Simulation summary

MS-PBEl gives intermetallic LaPt2Sn2 (I4/mmm) a volume of the conventional unit cell (10 atoms) of 225.3 Å³.
PBEsol gives HfZrTi4N6 (hafnium zirconium titanium nitride) (P3m1) a cell volume (12 atoms) of 120.9 Å³.
SevenNet-l3i5 (machine-learned potential) gives intermetallic LuNi2Al5 (Immm) a volume of the unit cell (Z = 2) of 256.2 Å³.
MACE-MPA-0 (machine-learned potential) gives AlVC2 (aluminum vanadium carbide) (P3m1) a cell volume V of 88.73 Å³, a number of atoms in the cell of 8 and a volume per atom of 11.09 Å³.
PBE predicts that GaAl6SbAs6 (Imm2) has a cell volume (28 atoms) of 685.4 Å³ and a volume per atom of 24.48 Å³.
PBEsol gives C15 ZrCo2 a unit cell volume of 314.9 Å³, a number of atoms in the cell of 24 and a volume per atom of 13.12 Å³.
r²SCAN predicts that MnZnCr3AlSe8 (R3m) has a unit cell volume (hexagonal axes) of 894.4 Å³ and a number of atoms in the cell of 42.
r²SCAN gives tetragonal PtO a conventional cell volume (4 atoms) of 51.87 Å³ and a volume per atom of 12.97 Å³.
PBE gives YCo4B4 (yttrium cobalt boride) (P42/nmc) a unit cell volume (18 atoms) of 174.6 Å³.
r2SCAN+rVV10 gives BeP2O6 (Fdd2) a unit cell volume (Z = 24) of 3413 Å³.
SevenNet-l3i5 (machine-learned potential) predicts that YMn2O4 (C2/c) (remark: not the ground state) has a cell volume V (28 atoms) of 377.3 Å³.
HSE06 gives Li2SnF6 (P42/mnm) a conventional cell volume (Z = 2) of 206.0 Å³ and a volume per atom of 11.44 Å³.
r²SCAN gives La2TiZnAs2O2 (P-4m2) a unit cell volume (Z = 1) of 154.1 Å³ and a volume per atom of 19.26 Å³.
r²SCAN predicts that In3Zr4N3 (indium zirconium nitride) (R-3m) has a volume of the conventional unit cell (hexagonal axes, Z = 3) of 497.4 Å³.
r²SCAN predicts that MgCd5S6 (magnesium cadmium sulfide) (R3) has a cell volume V (hexagonal axes) of 897.1 Å³ and a number of atoms in the cell of 36.
r²SCAN predicts that intermetallic TiCuAg2 (P4/nmm) has a cell volume (Z = 4) of 252.5 Å³.